{"formula": "ZnCl₂", "sg": "R-3m, No. 166", "xc": "rev-vdW-DF2", "conventional cell volume (hexagonal axes, 9 atoms) [Å³]": 191.1, "volume per atom [Å³]": 21.23}
{"formula": "AuCu₄InSn₂", "sg": "Pmm2, No. 25", "xc": "HSE06", "remark": "doubtful: it relaxed to a cell whose proportions differ from the given one's by over 8%", "conventional cell volume [Å³]": 147.2, "number of atoms in the cell": 8}
{"formula": "Nb₄CoNi₃Ge₄", "sg": "I-42m, No. 121", "xc": "r2SCAN", "volume of the unit cell (24 atoms) [Å³]": 340.5}
{"formula": "Ca₄Bi₂O", "sg": "I4/mmm, No. 139", "xc": "r²SCAN+rVV10", "volume of the conventional unit cell (14 atoms) [Å³]": 365.3}